Computed values

ZrMoSi4C6 in Pmm2, orthorhombic; DFT (PBEsol); cell volume: 139.3 Å³; number of formula units Z: 1